Calculated properties

Sn2Sr2N (P21/m) by DFT-HSE06 -> computed electronic band gap Eg with SOC included 0.00 eV
La6Ge3TeSe2 (C2/m) by DFT-HSE06 -> computed electronic band gap Eg with SOC included 0.00 eV
BiAuAg14 (Amm2) by DFT-r2SCAN -> computed electronic band gap Eg with SOC included 0.00 eV
TlNa6Sb4 (C2/c) by r²SCAN+rVV10 -> computed electronic band gap Eg with SOC included 0.00 eV
Cu2Cd0.083Zn0.917GeSe4 (I-42m), random substitutional alloy by DFT-HSE06 -> computed electronic band gap Eg with SOC included 0.76 eV, computed bowing constant of the band gap -0.02 eV
(Y0.9375Sb0.0625)2O3 (Ia-3), random substitutional alloy by DFT-HSE06 -> computed electronic band gap Eg with SOC included 3.99 eV
PtRh2Zr (P4/mmm) by DFT-r2SCAN -> computed electronic band gap Eg with SOC included 0.00 eV
LaPu4S5 (C2/m) by DFT-r2SCAN -> computed electronic band gap Eg with SOC included 0.00 eV
ordered Ag2Te0.5Se2.5 (I4/m) by DFT-HSE06 -> computed electronic band gap Eg with SOC included 0.00 eV
La4SnSi (P-1) by DFT-r2SCAN -> computed electronic band gap Eg with SOC included 0.00 eV
Hg3Th (P63/mmc) by DFT-r2SCAN -> computed electronic band gap Eg with SOC included 0.00 eV
BiSm3Na4Se8 (R-3m) by DFT-HSE06 (remark: 4f levels left out) -> computed electronic band gap Eg with SOC included 2.55 eV
InAu3Y4 (P4/mmm) by DFT-r2SCAN -> computed electronic band gap Eg with SOC included 0.00 eV
CdGe0.25Si0.75P2 (I-42d), random alloy by DFT-HSE06 -> computed electronic band gap Eg with SOC included 2.00 eV
VU3Tl3Se8 (R-3m) by r²SCAN+rVV10 -> computed electronic band gap Eg with SOC included 0.00 eV
CuB(S0.625Se0.375)2 (I-42d), random substitutional alloy by DFT-HSE06 -> computed electronic band gap Eg with SOC included 2.49 eV, computed bowing constant of the band gap 0.51 eV
AgGa0.733In0.267O2 (R-3m), random alloy by DFT-HSE06 -> computed electronic band gap Eg with SOC included 1.85 eV, computed min. direct Eg (sampled k-points) 3.08 eV, computed bowing constant of the band gap 0.26 eV
GaAl8N9 (P3m1) by DFT-HSE06 -> computed electronic band gap Eg with SOC included 5.26 eV
BiRh8La3 (R3m) by DFT-r2SCAN -> computed electronic band gap Eg with SOC included 0.00 eV
AuPt2Ru (R-3m) by DFT-r2SCAN -> computed electronic band gap Eg with SOC included 0.00 eV
FeTaB2 (Pnma) by DFT-r2SCAN -> computed electronic band gap Eg with SOC included 0.00 eV
PuICl (P3m1) by r²SCAN+rVV10 -> computed electronic band gap Eg with SOC included 0.00 eV
Bi8PdBa4 (Pmm2) by r²SCAN+rVV10 -> computed electronic band gap Eg with SOC included 0.00 eV
PtPdY2 (Pmn21) by DFT-r2SCAN -> computed electronic band gap Eg with SOC included 0.00 eV
barium iridate (C2/c) by DFT-r2SCAN -> computed electronic band gap Eg with SOC included 0.00 eV [experiment: BaIrO3 (9R, C2/m): optical gap = 0.15 eV (single crystal, approximate, gap opening below the 180 K magnetic transition)]
ordered SnTa0.5Nb0.5S2 (P-6m2) by DFT-HSE06 -> computed electronic band gap Eg with SOC included 0.00 eV
Cu3Te2S (Cmcm) by DFT-HSE06 -> computed electronic band gap Eg with SOC included 0.00 eV
Sr4Hf1.429Ti1.571O10 (I4/mmm), random substitutional alloy by DFT-HSE06 -> computed electronic band gap Eg with SOC included 3.94 eV, computed direct gap Eg^dir 4.24 eV, computed bowing constant of the band gap 1.31 eV
Al2BeB28 (P1) by DFT-HSE06 -> computed electronic band gap Eg with SOC included 1.31 eV
tin dioxide (P42/mnm) by dielectric-dependent hybrid r²SCAN -> computed band-gap energy with spin-orbit effects included 4.00 eV [experiment: band gap = 3.6 eV (bulk)]
TaTiTe4 (P-3m1) by r²SCAN+rVV10 -> computed electronic band gap Eg with SOC included 0.00 eV
LaSbS (P4/nmm) by DFT-HSE06 -> computed electronic band gap Eg with SOC included 0.00 eV